Calculated properties

formula & symmetry & theory & result \\
\hline
hexagonal Ti2AlN & P63/mmc & PET-MAD-S 1.6 (machine-learned potential) & unit cell volume 105.2 Å³; number of formula units Z 2 \\
monoclinic Pb2SnS2Se & Cm & SevenNet-0 (machine-learned potential) & unit cell volume 329.4 Å³; number of formula units Z 2 \\
hexagonal Tl3Mg & P63/mmc & PBE & unit cell volume 232.3 Å³; number of atoms in the cell 8 \\
orthorhombic Mg3ZnO4 & Pmmm & rigid-ion Morse (force field) & unit cell volume 75.27 Å³; number of formula units Z 1; volume per atom 9.408 Å³ \\
cubic Y2MgSe4 & Fd-3m & r2SCAN+rVV10 & unit cell volume 1556 Å³; number of atoms in the cell 56 \\
orthorhombic hydrogen fluoride & Cmc21 & r2SCAN & cell volume (8 atoms) 69.84 Å³ \\
hexagonal Eu2Sc2CAs2 & P-6m2 & PBEsol & unit cell volume (Z = 1) 161.8 Å³ \\
monoclinic In4MgS3 & P2/c & r2SCAN & unit cell volume 391.9 Å³; number of formula units Z 2 \\
trigonal In2AlP2As & P3m1 & PBEsol & unit cell volume 147.1 Å³; number of formula units Z 1 \\
monoclinic SrAu2BiSb & P21/m & r2SCAN+rVV10 & conventional cell volume 263.4 Å³; number of formula units Z 2; volume per atom 26.34 Å³ \\
orthorhombic Mn2PtPd2Ni3 & Pmm2 & PBEsol & unit cell volume (8 atoms) 101.0 Å³ \\
monoclinic Hf2CN & Cm & PBE & volume of the conventional unit cell 290.9 Å³; number of atoms in the cell 24 \\
rhombohedral BiInTe2 & R-3m & r2SCAN+rVV10 & cell volume V (hexagonal axes, 12 atoms) 393.6 Å³ \\
Rb2InGe4As7 & Amm2 & r2SCAN & cell volume V (Z = 2) 797.4 Å³ \\
rhombohedral CuAlHfTiO6 & R3 & SevenNet-l3i5 (machine-learned potential) & unit cell volume (hexagonal axes, 30 atoms) 314.7 Å³; volume per atom 10.49 Å³ \\
monoclinic ordered CuTlS0.5Te1.5 & C2 & PBEsol & unit-cell volume (16 atoms) 451.0 Å³; volume per atom 28.19 Å³ \\